Calculated properties

| crystal | symmetry | case | theory | remark | result |
|---|---|---|---|---|---|
| SnPd$_2$Hf | Fm$\bar{3}$m, No. 225 | at the lattice parameters of LiPd$_2$Sn | HISS+SOC | - | lowest zone-center optical phonon frequency (negative if imaginary) 141.8 cm-1 |
| potassium orthovanadate (1 0 0) surface | I$\bar{4}$2m, No. 121 | film thickness 11.1 Å | r2SCAN | - | calculated smallest valence-to-conduction band gap at the same k-point 3.760 eV |
| CuLaSi | P6$_3$/mmc, No. 194 | - | PBEsol | - | shear modulus 46 GPa; Young's modulus (Y) 117 GPa |
| WAl$_6$Ca$_4$O$_{16}$ | I$\bar{4}$3m, No. 217 | - | vdW-DF3-opt2 | - | calculated bandgap 3.86 eV |
| ZnSr$_2$SbP | P2$_1$/m, No. 11 | $\mathrm{P_{Sb}}$, in the growth limit that most favours this defect | r²SCAN+rVV10 with HSE06 band edges | - | E$_{form}$ (E$_F$ at midgap) 0.48 eV |
| Be$_3$SiSb$_2$Te$_2$ | P$\bar{4}$m2, No. 115 | - | r²SCAN+rVV10 | - | average volume per atom 23.4 Å³/atom |
| Mo$_3$Er$_2$Si$_4$ | P2$_1$/c, No. 14 | - | r2SCAN | metallic, and in good metals electrons carry most of the heat | K/G 1.57; longitudinal sound velocity 6.17 km s⁻¹; transverse elastic wave velocity v$_t$ 3.62 km s⁻¹; Debye sound velocity v$_D$ 4.01 km s⁻¹; Debye temperature 470 K; minimum lattice contribution to the thermal conductivity 1.2 W m⁻¹ K⁻¹ |
| MgSr$_2$BaSi$_2$O$_8$ | P$\bar{3}$m1, No. 164 | - | HSE06 | - | calculated minimum direct energy gap 6.83 eV |